Calculated properties

r2SCAN+rVV10 predicts that K3VTe4 in I-43m has a conventional cell volume (16 atoms) of 585.3 Å³ and a volume per atom of 36.58 Å³.

r2SCAN+rVV10 gives ZrCoNi2P in F-43m a conventional cell volume of 1474 Å³, a number of atoms in the cell of 120 and a volume per atom of 12.28 Å³.